According to DFT (r2SCAN), RbTlF2 (Pmc21) has an average volume of rubidium atoms by Bader partitioning of 25.6 Å^3, an average volume of thallium atoms by Bader partitioning of 29.8 Å^3 and an average volume of fluorine atoms by Bader partitioning of 16.4 Å^3.

At the DFT (r2SCAN) level, monoclinic BiRu2Nb2As (Pm, #6) shows an average volume of niobium atoms by Bader partitioning of 15.4 Å^3, an average volume of ruthenium atoms by Bader partitioning of 19.4 Å^3, an average volume of bismuth atoms by Bader partitioning of 24.3 Å^3 and an average volume of arsenic atoms by Bader partitioning of 20.2 Å^3.

According to DFT (r2SCAN), monoclinic La4N2S (C2/m, #12) has an average volume of lanthanum atoms by Bader partitioning of 27.2 Å^3, an average volume of nitrogen atoms by Bader partitioning of 15.7 Å^3 and an average volume of sulfur atoms by Bader partitioning of 28.4 Å^3.

At the DFT (r2SCAN) level, rhombohedral Al4AgLaGe2 (R-3m, #166) shows an average volume of lanthanum atoms by Bader partitioning of 23.5 Å^3, an average volume of silver atoms by Bader partitioning of 34.5 Å^3, an average volume of aluminum atoms by Bader partitioning of 10.1 Å^3 and an average volume of germanium atoms by Bader partitioning of 34.6 Å^3.

According to DFT (r2SCAN), orthorhombic AlFeHf (Amm2, #38) has an average volume of hafnium atoms by Bader partitioning of 15.5 Å^3, an average volume of iron atoms by Bader partitioning of 17.6 Å^3 and an average volume of aluminum atoms by Bader partitioning of 13.8 Å^3.

At the DFT (r2SCAN) level, hexagonal Pt2SrB (P6_222, #180) shows an average volume of strontium atoms by Bader partitioning of 16.3 Å^3, an average volume of platinum atoms by Bader partitioning of 22.6 Å^3 and an average volume of boron atoms by Bader partitioning of 8.2 Å^3.

At the r2SCAN+U level, Ba2LaMoO6 (C2/m) shows an average volume of barium atoms by Bader partitioning of 23.6 Å^3, an average volume of lanthanum atoms by Bader partitioning of 17.7 Å^3, an average volume of molybdenum atoms by Bader partitioning of 9.3 Å^3 and an average volume of oxygen atoms by Bader partitioning of 14.3 Å^3.

According to DFT (r2SCAN), YRuB (P-6m2) has an average volume of yttrium atoms by Bader partitioning of 14.9 Å^3, an average volume of ruthenium atoms by Bader partitioning of 21.7 Å^3 and an average volume of boron atoms by Bader partitioning of 12.0 Å^3.

According to DFT (r2SCAN), orthorhombic CrHfB4 (Cmmm, #65) has an average volume of hafnium atoms by Bader partitioning of 11.5 Å^3, an average volume of chromium atoms by Bader partitioning of 8.7 Å^3 and an average volume of boron atoms by Bader partitioning of 8.3 Å^3.

According to DFT (r2SCAN), monoclinic Au9Mg2 (C2/m, #12) has an average volume of magnesium atoms by Bader partitioning of 5.5 Å^3 and an average volume of gold atoms by Bader partitioning of 20.0 Å^3.

According to r2SCAN+rVV10, orthorhombic InCeBa2Se5 (Cmc2_1, #36) has an average volume of barium atoms by Bader partitioning of 27.3 Å^3, an average volume of cerium atoms by Bader partitioning of 21.3 Å^3, an average volume of indium atoms by Bader partitioning of 20.2 Å^3 and an average volume of selenium atoms by Bader partitioning of 35.9 Å^3.

At the DFT (r2SCAN) level, cubic BiAuLi2 (F-43m, #216) shows an average volume of lithium atoms by Bader partitioning of 4.0 Å^3, an average volume of gold atoms by Bader partitioning of 32.8 Å^3 and an average volume of bismuth atoms by Bader partitioning of 35.8 Å^3.